DFT results

1. scandium magnesium carbide (Sc2MgC) (R-3m): r²SCAN Drude plasma energy ħΩ_p 2.15 eV, root mean square (RMS) electron velocity on the Fermi surface 3.14 ×10⁵ m/s, bulk resistivity × electron mean free path 35.0 ×10⁻¹⁶ Ω m², minimum plasma frequency 1.38 eV, highest plasma frequency ωp in any direction 2.45 eV, resistivity × MFP along the best axis 27.8 ×10⁻¹⁶ Ω m²
2. Mg-Ni-In compound MgNiIn4 (Cmcm): r²SCAN shortest Ni–In bond length 2.66 angstrom, shortest Mg–Ni bond length 2.84 angstrom, In–In nearest-neighbor distance 2.93 angstrom
3. calcium zirconium fluoride (CaZr2F11) (Ibam): r²SCAN ⟨q_Bader⟩(Ca) 1.74 e, ⟨q_Bader⟩(Zr) 2.91 e, ⟨q_Bader⟩(F) -0.69 e
4. yttrium titanium germanide (YTiGe) (P4/nmm), constrained to the YZrGe lattice: PET-OMAD-S (machine-learned potential) lowest ω_opt(Γ) (< 0 if imaginary) 89.50 cm^-1
5. Cr-Ni-Ir compound CrNi2Ir (I-4m2): r²SCAN unscreened intraband plasma energy 4.18 eV, minimum Drude plasma frequency over polarization directions 2.47 eV, lowest volume plasmon energy Ep 23.76 eV, −ε′/ε″ (633 nm) 0.25, solar-weighted absorptance of an optically thick sample 31 %, visible transmittance T_vis at a film thickness of 10 nm 14 %
6. Sn3SbSe2 (Pnma): r²SCAN+rVV10 V/N 28.0 Å^3/atom
7. InGaAs2 (112) [zincblende (110)] deposited on cubic cadmium selenide (110), coincidence cell 2: r²SCAN+rVV10 (remark: not checked against measurements) VBO (InGaAs2 relative to CdSe) 0.77 eV, CBO (InGaAs2 relative to CdSe) 0.09 eV
8. Mg2HgI6 (C2/m): r²SCAN+rVV10 (remark: doubtful) hole effective mass (harmonic mean over directions) 1.728 m₀